When hcp Mg is calculated with DFT (PBE), the unit cell volume is 45.78 Å³ and the number of atoms in the cell is 2.
We ran r2SCAN+rVV10 on orthorhombic Na2SiO3 in Cmc2_1 and found that its unit cell volume is 302.2 Å³, its number of formula units Z is 4 and its volume per atom is 12.59 Å³.
We ran DFT (PBE) on monoclinic PbCdSnTe3 in Cm and found that its unit cell volume is 798.6 Å³ and its number of formula units Z is 4.
We ran r2SCAN+U on monoclinic YCrSiO5 in C2/c and found that its unit cell volume (32 atoms) is 357.8 Å³ and its volume per atom is 11.18 Å³.
When YIr in P63/mmc is calculated with DFT (PBE), the unit cell volume is 92.52 Å³ and the number of atoms in the cell is 4.
When CaCo2O4 in Pnma is calculated with r2SCAN meta-GGA, the unit cell volume is 260.1 Å³, the number of atoms in the cell is 28 and the volume per atom is 9.290 Å³.
We ran DFT (PBEsol) on tetragonal AlHfBi in P4/nmm and found that its unit cell volume is 135.6 Å³ and its number of atoms in the cell is 6.
We ran DFT (PBE) on orthorhombic ordered NiSi0.5Ge0.5 in Pmc2_1 and found that its unit cell volume is 103.9 Å³ and its number of atoms in the cell is 8.
When monoclinic YSeO3F in P2_1/c is calculated with SevenNet-0+D3(BJ) (machine-learned potential), the unit cell volume (Z = 4) is 325.7 Å³ and the volume per atom is 13.57 Å³.
We ran CHGNet 0.3.0 (machine-learned potential) on 4H-Ge and found that its unit cell volume is 190.9 Å³ and its number of atoms in the cell is 8.
When monoclinic BaUO4 in P2_1/c is calculated with r2SCAN meta-GGA, the unit cell volume (Z = 2) is 199.2 Å³.
When rhombohedral In4PAs3 in R3m is calculated with DFT (PBEsol), the unit cell volume (hexagonal axes) is 660.4 Å³ and the number of formula units Z is 3.
We ran DFT (PBEsol) on tetragonal SrMgZnSi2 in I-4m2 and found that its unit cell volume (Z = 2) is 202.1 Å³.
When orthorhombic Ti6TaRh5 in Immm is calculated with r2SCAN meta-GGA, the unit cell volume (24 atoms) is 360.2 Å³.
When tetragonal La2Ni4GeP3 in P-4m2 is calculated with r2SCAN meta-GGA, the unit cell volume is 157.2 Å³ and the number of atoms in the cell is 10.
When hexagonal Li4Be3Si2 in P-6m2 is calculated with r2SCAN meta-GGA, the unit cell volume is 111.3 Å³ and the number of formula units Z is 1.
When TaVO5 in Pm is calculated with DFT (PBE), the unit cell volume is 90.30 Å³ and the number of atoms in the cell is 7.
We ran PET-OMAD-S (machine-learned potential) on orthorhombic TaZrC2 in Pmmn and found that its unit cell volume (8 atoms) is 93.73 Å³ and its volume per atom is 11.72 Å³.
When Sc4Cr2Al3C3 in C2/c is calculated with r2SCAN meta-GGA, the unit cell volume (Z = 4) is 708.0 Å³.
When tetragonal BaMn2Sn2 in I4/mmm is calculated with r2SCAN meta-GGA, the unit cell volume (Z = 2) is 265.8 Å³.
When tetragonal FePt5Zn4 in P4/mmm is calculated with DFT (PBEsol), the unit cell volume is 138.7 Å³, the number of formula units Z is 1 and the volume per atom is 13.87 Å³.
We ran r2SCAN+U on monoclinic Ba3V4O13 in C2/c and found that its unit cell volume (80 atoms) is 1352 Å³.
We ran r2SCAN+rVV10 on Ra3PuSe7 in Imm2 and found that its unit cell volume is 712.4 Å³, its number of formula units Z is 2 and its volume per atom is 32.38 Å³.
When tetragonal Mo6SnPb in P4/mmm is calculated with HSE06 hybrid DFT, the unit cell volume is 133.6 Å³ and the number of formula units Z is 1.